DFT results

When LiCrMo2O8 (#2) is calculated with r²SCAN+U, the total spin moment is 0.00 μB per formula unit.
When Fe5Co2Sn (R-3m) is calculated with DFT (r2SCAN), the net magnetic moment is 16.39 μB per formula unit.
When AuFe2Zn (#123) is calculated with MN12-SX (remark: another spin order may be lower), the total magnetic moment per formula unit is 5.60 μB.
We ran DFT (PBE) on elpasolite Cs2KVF6 and found that its total spin moment is 2.0 μB per formula unit.
We ran optPBE-vdW on NaRuBiSbO6 (#146) (remark: another spin order may be lower) and found that its magnetic moment is 1.0 μB/formula unit.
When AgCrP2Se6 (C2) is calculated with r²SCAN+rVV10 (remark: the magnetic order is undecided), the total spin moment is 3.0 μB/formula unit.
When CsSn2O3F3 (#216) is calculated with DFT (r2SCAN), the magnetic moment per formula unit is 0.00 μB.
We ran DFT (LDA) on KAu2Zn3 (#191) and found that its magnetic moment is 0.00 μB/formula unit.
When BaVSe2H (#123) is calculated with hybrid DFT (HSE06) (remark: not the ground state), the net magnetic moment is 0.00 μB/formula unit.
We ran DFT (r2SCAN) on dipotassium tetrathiomolybdate (K2MoS4) (#62) and found that its net magnetisation is 0.00 μB per formula unit.
When CsErCdTe3 (#63) is calculated with DFT (r2SCAN) (remark: other calculations of this phase find no net moment), the total magnetic moment is 2.99 μB/formula unit.
We ran DFT (r2SCAN) on RbHf6N7 (#160) and found that its total magnetic moment per formula unit is 0.00 μB.
We ran DFT (PBE) on Sr4HfN4 (#2) and found that its net moment per formula unit is 0.00 μB.
When MgAl4B2O10 (P21/c) is calculated with DFT (r2SCAN), the total magnetic moment is 0.00 μB per formula unit.
When 6H hexagonal perovskite BaOsO3 is calculated with DFT (r2SCAN) (remark: the magnetic order is undecided), the net magnetic moment is 1.2 μB/formula unit.
We ran DFT (PBEsol) on Fe2Pt3Co7 (#12) (remark: another spin order may be lower) and found that its magnetic moment is 18.20 μB/formula unit.
When SnTaS2 (#194) is calculated with r²SCAN+rVV10, the net moment per formula unit is 0.00 μB.
When MnCr2O6 (#136) is calculated with DFT (r2SCAN), the total spin moment is 7.00 μB per formula unit.
We ran DFT (PBEsol) on FeCoPtNi (#6) (remark: another spin order may be lower) and found that its magnetic moment per formula unit is 5.2 μB.
When HfTiNb2O8 (#121) is calculated with DFT (PBEsol) (remark: doubtful; another spin order may be lower), the total magnetic moment is 2.00 μB per formula unit.
We ran DFT (r2SCAN) on RaCu2 (#191) and found that its total magnetic moment per formula unit is 0.00 μB.
When Ni10SnGe (C2/m) is calculated with PBEsol+SOC (remark: another spin order may be lower), the net magnetisation is 1.60 μB per formula unit.
We ran DFT (r2SCAN) on CaMo4Ru45Os6 (#187) and found that its magnetic moment per formula unit is 0.00 μB.
We ran DFT (r2SCAN) on Co2Ag2Cu3 (#160) (remark: another spin order may be lower) and found that its net moment per formula unit is 3.70 μB.
We ran r²SCAN+U on Na3Cr(PO4)2 (C2/m) and found that its magnetic moment per formula unit is 0.00 μB.
When Cu8SiS6 (Pmn21) is calculated with hybrid DFT (HSE06), the magnetic moment is 0.00 μB per formula unit.
When ZnFe2S4 (#227) is calculated with DFT (PBE) (remark: another spin order may be lower), the net magnetic moment is 2.00 μB/formula unit.
When sodium bismuth sulfide (NaBiS2) (#13) is calculated with r²SCAN+rVV10, the magnetic moment is 0.00 μB/formula unit.
When TmRhSi3 (#107) is calculated with DFT (r2SCAN) (remark: 4f moments left out), the magnetic moment is 0.00 μB per formula unit.
We ran hybrid DFT (HSE06) on BaMg3GeN4 (#8) and found that its total spin moment is 0.00 μB per formula unit.
When ThGe (Fm-3m) is calculated with DFT (r2SCAN), the net magnetic moment is 0.00 μB per formula unit.
We ran WC on RbMnSb (#129) (remark: not the ground state) and found that its total magnetic moment is 4.10 μB/formula unit.